First-principles data

r2SCAN+U+rVV10 predicts that HfVBr$_{6}$ [#162] (at 300 K) has a median group velocity of heat-carrying phonons along the direction of lowest thermal conductivity of 0.80 km s⁻¹ and a median τ of heat-carrying phonons along the direction of lowest κ of 11 ps.